Computed values

Ti6IrC4 (space group Cmcm) / r2SCAN / unscreened plasma energy of free electrons: 2.23 eV / least unscreened plasma energy over polarisations: 1.89 eV / lowest plasmon: 11.71 eV / sunlight absorbed by an opaque piece: 45 % / daylight through a 10 nm film: 23 % / width of hyperbolic range: 0.00 eV
Nd3Ga (space group Pm-3m) / r2SCAN / unscreened plasma energy of free electrons: 4.07 eV / lowest plasmon: 12.54 eV / plasmonic quality −ε1/ε2 at 633 nm: 0.18 / sunlight absorbed by an opaque piece: 38 % / daylight through a 10 nm film: 17 % / mean interband ε2 from 800 to 2500 nm: 34
Sr2NiCu3Sb4 (space group P-4m2) / r2SCAN / unscreened plasma energy of free electrons: 4.30 eV / least unscreened plasma energy over polarisations: 2.79 eV / lowest plasmon: 13.60 eV / sunlight absorbed by an opaque piece: 44 % / daylight through a 10 nm film: 40 % / width of hyperbolic range: 0.27 eV
Sr3In4 (space group Immm) / r2SCAN / unscreened plasma energy of free electrons: 3.89 eV / least unscreened plasma energy over polarisations: 1.85 eV / lowest plasmon: 10.45 eV / plasmonic quality −ε1/ε2 at 633 nm: 0.20 / sunlight absorbed by an opaque piece: 41 % / daylight through a 10 nm film: 28 %
MgInGe (space group P-62m) / r2SCAN / unscreened plasma energy of free electrons: 5.15 eV / least unscreened plasma energy over polarisations: 4.33 eV / lowest plasmon: 13.08 eV / plasmonic quality −ε1/ε2 at 633 nm: 0.32 / sunlight absorbed by an opaque piece: 30 % / daylight through a 10 nm film: 9 %
Ba2InGa2Sb4 (space group C2/m) / r²SCAN+rVV10 / unscreened plasma energy of free electrons: 2.97 eV / least unscreened plasma energy over polarisations: 2.14 eV / lowest plasmon: 11.84 eV / sunlight absorbed by an opaque piece: 51 % / daylight through a 10 nm film: 24 % / width of hyperbolic range: 0.00 eV
Sr2Mg2Au (space group C2/c) / r2SCAN / unscreened plasma energy of free electrons: 3.20 eV / least unscreened plasma energy over polarisations: 2.64 eV / lowest plasmon: 8.94 eV / plasmonic quality −ε1/ε2 at 633 nm: 0.80 / sunlight absorbed by an opaque piece: 31 % / daylight through a 10 nm film: 40 %
α-ThSi2-type LaSi2 (space group I41/amd) / r2SCAN / unscreened plasma energy of free electrons: 4.97 eV / least unscreened plasma energy over polarisations: 4.76 eV / lowest plasmon: 14.53 eV / plasmonic quality −ε1/ε2 at 633 nm: 0.19 / sunlight absorbed by an opaque piece: 40 % / daylight through a 10 nm film: 28 %